DFT results

## aluminum nitride (space group P63/mmc)
N12 results
energy relative to wurtzite: 271.0 meV/atom